DFT results

Crystal  Symmetry  Method  Result
SrScAgSe3  Cmcm  r2SCANh  cell volume 578.1 Å³; number of atoms in the cell 24
ZrTi3O8  Cm, monoclinic  PET-MAD-S 1.6+D3(BJ) (machine-learned potential)  cell volume 288.7 Å³; number of formula units Z 2
CoNiSi4  P4/mmm, tetragonal  AM05  cell volume 75.42 Å³; number of formula units Z 1; volume per atom 12.57 Å³
monazite LaPO4  -  r2SCAN meta-GGA  cell volume (Z = 4) 310.1 Å³
CaIr3In4  P4/mmm, tetragonal  r2SCAN meta-GGA  cell volume (Z = 1) 172.7 Å³
Ta3FeCo7Sn  R3m, rhombohedral  MACE-MPA-0 (machine-learned potential)  cell volume (hexagonal axes) 467.5 Å³; number of atoms in the cell 36
Y3RuAl3Sn2  P-62m, hexagonal  r2SCAN meta-GGA  cell volume 197.6 Å³; number of atoms in the cell 9; volume per atom 21.95 Å³
CdZnSn2O6  R3  SevenNet-0 (machine-learned potential)  cell volume (hexagonal axes, 30 atoms) 381.7 Å³
Y4BiTe3  I4/mmm, tetragonal  r2SCAN+D4  cell volume (16 atoms) 473.0 Å³; volume per atom 29.56 Å³
Heusler HfPd2Sn  -  PET-OMat-S (machine-learned potential)  cell volume 288.3 Å³; number of atoms in the cell 16
In2SeBrCl3  Fmm2, orthorhombic  r2SCAN meta-GGA  cell volume (Z = 4) 895.5 Å³
BaMn2P2  P-3m1, trigonal  DFT (PBEsol)  cell volume (Z = 1) 92.44 Å³
L12 Pt3In  Pm-3m, cubic  r2SCAN meta-GGA  cell volume (Z = 1) 64.67 Å³; volume per atom 16.17 Å³
TiBr2  P-3m1  DFT-LDA  cell volume (Z = 1) 64.82 Å³
Ta3V2Al6  Cmmm, orthorhombic  r2SCAN meta-GGA  cell volume 343.4 Å³; number of formula units Z 2
NiVO4  C2/c, monoclinic  PET-OMat-S (machine-learned potential)  cell volume (Z = 4) 287.1 Å³; volume per atom 11.96 Å³
NaIn2Cl3  C2/m  r2SCAN meta-GGA  cell volume 343.1 Å³; number of formula units Z 2
Fe2O(SO4)2  Cmce, orthorhombic  r2SCAN+U  cell volume 641.7 Å³; number of atoms in the cell 52
AcAg2BSeS3  P1, triclinic  DFT (PBEsol)  cell volume (8 atoms) 160.1 Å³
Cd5S2Se2Te  R3m  HSE06 hybrid DFT  cell volume (hexagonal axes, 30 atoms) 685.0 Å³
BaCaTi2O6  P4/mmm, tetragonal  AM05  cell volume (10 atoms) 120.3 Å³
CaBiF5  C2/c, monoclinic  SOGGA  cell volume 373.6 Å³; number of atoms in the cell 28
TiPtAl  Pnma  r2SCAN meta-GGA  cell volume (12 atoms) 191.6 Å³
AlNb2Mo  P4/mmm, tetragonal  DFT (PBEsol)  cell volume (Z = 1) 65.84 Å³
Ni2FeAl  Fm-3m  DFT (PBEsol)  cell volume 183.1 Å³; number of atoms in the cell 16; volume per atom 11.44 Å³
PbGe3  P-4m2, tetragonal  WC  cell volume 108.1 Å³; number of atoms in the cell 4
AuInS2  P3m1, trigonal  DFT-LDA  cell volume 93.87 Å³; number of formula units Z 1
Mg2FeAlMo2O8  Pmma, orthorhombic  r2SCAN+U  cell volume (28 atoms) 308.3 Å³
V2GaGe  P63/mmc, hexagonal  HSE06 hybrid DFT  cell volume (8 atoms) 123.5 Å³
NbTa5IrPt  Pmm2  vdW-DF-cx  cell volume (Z = 1) 135.4 Å³
SnO2  Pbca  SevenNet-0 (machine-learned potential)  cell volume (Z = 8) 316.6 Å³
LaAs2  P21/c, monoclinic  DFT (PBEsol)  cell volume (Z = 4) 290.4 Å³; volume per atom 24.20 Å³